Calculated properties

clinopyroxene CaNiGe2O6 by r2SCAN+U -> hole effective mass along [001] 2.7 mₑ, m_h* along b 21 mₑ
Fe2AlO4 (P4122) by r2SCAN+U -> m_h (∥ ab) 4.6 mₑ, hole effective mass along [001] 4.6 mₑ
Ba2ScF8 (C2/m) by r²SCAN -> m_h* along b 12 mₑ, hole eff. mass (3° from ab-plane normal) 13 mₑ, hole effective mass at 3 degrees from the crystallographic a direction 25 mₑ
NiPtO3 (R-3) by r2SCAN+U -> m_h (∥ ab) 8.7 mₑ, hole effective mass along [001] 13 mₑ